Calculated properties

compound	symmetry	functional	harmonic average of the effective mass of holes over crystal directions [m_e]
monoclinic AlKS2	No. 15	MS-PBEl	2.507